Mo(110)/ZnO(10−10) (wurtzite type) interface by r2SCAN+rVV10 (remark: this method failed a lab check: a work of adhesion's change between two substrates) → ideal work of separation 2.30 J/m2, work of adhesion (capped at twice the metal surface energy) 2.30 J/m2, contact angle (CA) 109 deg
AgAlSe2(101)/cubic CdSe(110) stack by r2SCAN+rVV10 → ideal work of separation 0.374 J/m2, shortest nearest-neighbor distance across the interface 2.42 Å, interfacial dipole shift 0.364 eV
Sc(0001)/LiNbO3(11−20) (lithium niobate type) interface by r2SCAN+rVV10 (remark: this method failed its lab check) → ideal work of separation 3.08 J/m2, work of adhesion (capped at twice the metal surface energy) 3.00 J/m2, contact angle (CA) 0 deg
MgSe2(100)/Ag2O(110) stack, fit 3 by r2SCAN+rVV10 → ideal work of separation 0.913 J/m2, shortest nearest-neighbor distance across the interface 1.96 Å, interfacial dipole shift 0.332 eV